* monoclinic Ru2Y5 in C2/c: r2SCAN incompressibility 62 GPa
* tetragonal Cu4Ge3La2Zn in P-4m2: r2SCAN elastic stiffness C11 181 GPa, elastic stiffness C12 40.9 GPa, elastic stiffness C13 78.8 GPa, elastic stiffness C33 143 GPa, elastic stiffness C44 66.0 GPa, elastic stiffness C66 45.4 GPa
* trigonal F6HgInRb in P312: r2SCAN lowest zone-center optical phonon frequency (negative if imaginary) 42.04 cm^-1
* rhombohedral LaRbS2 in R-3m, on the lattice of RbLaSe2: HSE06 calculated lowest direct band-gap energy E_dir 3.931 eV, direction-averaged hole mass m_h (harmonic mean) 0.794 mₑ
* orthorhombic As2O5 (110)/rhombohedral ZnTiO3 (0001) interface, lattice match 2: r²SCAN+rVV10 work of interfacial separation 1.11 J m⁻², shortest nearest-neighbour distance across the interface 1.81 Å, interfacial dipole energy 1.70 eV
* FeRh3Al4 in P4/mmm, (104) surface: r2SCAN surface energy per unit area 2.07 J m⁻²
* Zr2SnC MAX phase in P63/mmc: revPBE+D3 volume 17.4 Å^3/atom
* triclinic O4V3 in P-1: r²SCAN+U largest site-resolved magnetic moment 1.92 μB, saturation magnetic polarisation J_s 0.00 T, unsigned degree of spin polarisation at E_F 0.00 %, E(lowest non-FM order) − E(FM) -92 meV per magnetic atom
* trigonal CGa6Zr10 in P-31m: r2SCAN color coordinate L* 74, CIELAB a* 3, CIELAB yellow-blue coordinate b* 3, chroma in the CIE L*a*b* colour space 5
* Tl2Cu2Hf3Se8 in C2/m: HSE06 calculated smallest direct gap 1.38 eV, calculated energy gap including spin-orbit interaction 1.22 eV, calculated SOC-corrected minimum direct gap 1.31 eV
* monoclinic Cu2HgSSe3Ti in Cm: PBEsol calculated energy band gap 0.15 eV
* tetragonal MgMn2Sc3 in P4/mmm: r2SCAN (remark: doubtful: it relaxed to a cell whose proportions differ from the given one's by over 8%) formation energy -0.09 eV atom⁻¹
* cubic AsRuTa in F-43m, As vacancy: DD-RSH-CAM (3−/2−) defect level above the top of the valence band 1.04 eV, (3−/2−) defect level below the bottom of the conduction band 0.07 eV
* tetragonal GaVZr in P4/nmm: PBEsol lowest zone-center optical phonon frequency (negative if imaginary) 112.5 cm^-1
* KZrSe2F in P21/m: r²SCAN+rVV10 formation energy -2.25 eV atom⁻¹
* hexagonal CNNb2 in P6_3/mmc: r2SCAN a 3.123 Å, c lattice constant 10.62 Å, calculated density 7.843 g/cm3, average distance from each atom to its closest neighbor 2.219 Å, shortest nearest-neighbor distance 2.198 Å
* tetragonal AtEuF5Pb2 in P4/nmm: r2SCAN Eu atomic magnetic moment μ(Eu) 6.82 μB
* monoclinic CuGaSe3Zn in Cm, positive charge carriers (holes): r²SCAN + spin-orbit coupling (remark: The undoped crystal's own electrons and holes change the coefficient by 10 μV/K or more up to 10¹⁸ per cm³ at 600 K and up to 10¹⁹ at 900 K, and the second set's often at heavier doping and lower temperature too. Those values, of which some even have their sign reversed, hang on the gap, and on giving electrons and holes the same relaxation time. r2SCAN usually makes a gap too narrow. HSE06 gives these bands a gap of 1.17 eV) peak relaxation-time-normalized power factor at 300 K 12 ×10¹⁰ W/(m K² s), peak relaxation-time-normalized power factor at 600 K 22 ×10¹⁰ W/(m K² s), peak relaxation-time-normalized power factor at 900 K 31 ×10¹⁰ W/(m K² s)
* monoclinic AuIrLa2 in P2_1/m: r2SCAN Im ε_inter at ħω = 3 eV 16, Im ε_inter at ħω = 5 eV 8.8
* monoclinic Ca4IrPd in C2/c: r2SCAN number of electrons in occupied 5d states per Ir atom 8.8, centre of gravity of the occupied Ir 5d states with respect to the Fermi energy -1.96 eV, number of electrons in occupied 4d states per Pd atom 9.7, centre of gravity of the occupied Pd 4d states with respect to the Fermi energy -2.79 eV
* tetragonal IrO6TaZn in P4_2nm: r2SCAN abs(C_Q) for Ta 1123 MHz, position of the highest-frequency peak in the tantalum NQR spectrum 231 MHz
* monoclinic Br6CrHo in C2: r²SCAN+U+rVV10 total magnetization excluding 4f moments 3 μB per formula unit, non-4f contribution to the magnetisation 0.15 T
* rhombohedral Fe5V3 in R32: r2SCAN (remark: doubtful) formation energy -0.05 eV atom⁻¹
* orthorhombic InLa2Sb in Cmcm: r²SCAN+rVV10 Im ε_inter at ħω = 0.5 eV 14, Im ε_inter at ħω = 0.75 eV 13, Im ε_inter at ħω = 1 eV 12, Im ε_inter at ħω = 1.25 eV 13, Im ε_inter at ħω = 1.5 eV 12, Im ε_inter at ħω = 2 eV 14